DFT results

PET-OMAD, anharmonic (SCPH), on a structure that the potential relaxed and DFT didn't gives Cu1 Sb2 Te4 Tl1 (No. 166) (temperature: 600) a vibrational entropy at 600 K by SCPH in a learned potential of 542.4 J/(mol K), a temperature from which it is stable by SCPH in a learned potential of 0.0 K and an anharmonicity σ, without zero-point motion, at 600 K by SCPH in a learned potential of 0.53.